r2SCAN+rVV10 gives melt-quenched amorphous B:H (59 at.% B and 41 at.% H, 1.820 g/cm3) (remark: a learned potential made the glass; the glass is under strong stress) a pressure of 13.7 GPa. r2SCAN+rVV10 predicts that KSbP2Se6 (space group P21) has an elastic constant (C11) of 34.6 GPa, an elastic constant (C12) of 13.8 GPa, an elastic constant (C13) of 13.3 GPa, an elastic constant (C22) of 21.7 GPa, an elastic constant (C23) of 15.6 GPa and an elastic constant (C33) of 28.7 GPa. r²SCAN gives TmOsB4 (space group Pbam) an elastic constant (C44) of 173 GPa, an elastic constant (C55) of 186 GPa and an elastic constant (C66) of 236 GPa. r²SCAN gives Y2MnZnC (space group P4/mmm) a resistivity times mean free path along worst axis of 24.3 ×10⁻¹⁶ Ω m². r²SCAN predicts that La3Cu4Sn2Ge2 (space group Immm) has a states at the Fermi level per eV per atom of its element (La 5d) of 0.40, a states at the Fermi level per eV per atom of its element (La 4f) of 0.046, a states at the Fermi level per eV per atom of its element (Cu 3d) of 0.088, a states at the Fermi level per eV per atom of its element (Sn 5s) of 0.014, a states at the Fermi level per eV per atom of its element (Sn 5p) of 0.32 and a states at the Fermi level per eV per atom of its element (Ge 4s) of 0.006. r2SCAN+U and HSE06 predicts that Sr2FeAuO6 (space group C2/m) has a highest polar longitudinal frequency of 694 cm-1. r2SCAN+rVV10 with HSE06 band edges gives a Ba2OTe(001) [P4/nmm]/CaF2(110) [Fm-3m] heterostructure a valence offset (film less substrate) of 4.95 eV and a conduction offset (film less substrate) of -2.13 eV. r2SCAN+rVV10 gives Zr2Te3 (space group C2/c) a formation energy of -0.99 eV per atom. HSE06 predicts that HfZr2B6 (space group P6/mmm) has a density of states within about 0.4 eV of the Fermi level of 0.082 states/eV per atom. r²SCAN gives YAu3In (space group Pmmn) a states at the Fermi level per eV per atom of its element (Y 4d) of 0.65, a states at the Fermi level per eV per atom of its element (Au 5d) of 0.071, a states at the Fermi level per eV per atom of its element (In 5s) of 0.076 and a states at the Fermi level per eV per atom of its element (In 5p) of 0.44. PBEsol gives InCrBF6 (space group P1) (spins parallel) a largest spin moment on one atom of 3.573 μB. r²SCAN predicts that NbGe2 on CdZnTe2(110) has an interface energy of 1.52 J/m². HSE06 gives ordered LiIn0.5Ga0.5S2 (space group I-4) (at 8 GPa) a computed band gap of 4.13 eV. r²SCAN gives Y3RuGe3 (space group C2/m) a states at the Fermi level of 0.42 per eV per atom. EAM (force field) gives the (010) facet of PtAuAg2 (space group C2/m) (8.5 Å film) a surface energy of 1.41 J/m². r2SCAN+rVV10 gives the (001) facet of La4IrSe2S (space group P2/m) (terminated by half a plane of Se over La) a surface energy of 1.17 J/m².